Within PBEsol, Ni2Zn2Ge (P-3m1) is found to have a conventional cell volume (5 atoms) of 66.57 Å³.

Within PBE, bcc Au is found to have a conventional cell volume (2 atoms) of 36.07 Å³.

Within SCAN, B1 ThC is found to have a unit cell volume of 153.2 Å³ and a number of formula units Z of 4.

YMnCoGe2 (I-4m2) was studied in GAM (remark: doubtful), where its conventional cell volume (Z = 2) equals 169.0 Å³.

Within r2SCAN, tetragonal NbAu₄ (I4/mmm) is found to have a unit cell volume of 174.9 Å³ and a number of formula units Z of 2.

Within BEEF-vdW, tetragonal Hf₅Pd₃ (P4/mmm) is found to have a cell volume V (Z = 1) of 155.6 Å³.

rhombohedral Zn₂Al₃InO₈ (R3̄m) was studied in PBEsol, where its unit cell volume (hexagonal axes) equals 430.5 Å³ and its number of formula units Z equals 3.

Within PBEsol, monoclinic Cu₂TaCo₃ (Cm) is found to have a cell volume of 283.0 Å³ and a number of formula units Z of 4.